Simulation summary

| compound | space group | method | result |
|---|---|---|---|
| In3AsTeSe2 | Cm, #8 | r2SCAN+rVV10 | energy above hull 22 meV/atom; cohesive energy 3.20 eV/atom; density 5.39 g/cm³; formation energy with spin-orbit coupling -0.501 eV/atom |
| RbPtAtO6 | P312 | r2SCAN meta-GGA | energy above hull 82 meV/atom; density 6.17 g/cm³; formation energy with spin-orbit coupling -0.615 eV/atom |
| SrAgSb | P63/mmc, #194 | r2SCAN+rVV10 | energy above hull 0.0 meV/atom; cohesive energy 3.51 eV/atom; density 6.27 g/cm³; formation energy with spin-orbit coupling -0.870 eV/atom |
| Zr2Pd2GaSb | I-42d, #122 | r2SCAN meta-GGA | energy above hull 0.0 meV/atom; cohesive energy 5.02 eV/atom; density 7.94 g/cm³; formation energy with spin-orbit coupling -0.854 eV/atom |
| KPdPaTe3 | Cmcm | r2SCAN+rVV10 | energy above hull 0.0 meV/atom; cohesive energy 4.34 eV/atom; density 6.87 g/cm³; formation energy with spin-orbit coupling -1.052 eV/atom |
| Sr2Ag2IrO6 | C2/m, #12 | r2SCAN meta-GGA | energy above hull 102 meV/atom; cohesive energy 4.49 eV/atom; density 5.70 g/cm³; formation energy with spin-orbit coupling -1.452 eV/atom |
| Rb2MgZnF6 | P4/mmm | r2SCAN meta-GGA | energy above hull 1 meV/atom; cohesive energy 4.17 eV/atom; density 4.57 g/cm³ |
| Ra3PuSe7 | Imm2, #44 | r2SCAN+rVV10 | energy above hull 23 meV/atom; cohesive energy 4.22 eV/atom; density 6.88 g/cm³; formation energy with spin-orbit coupling -1.707 eV/atom |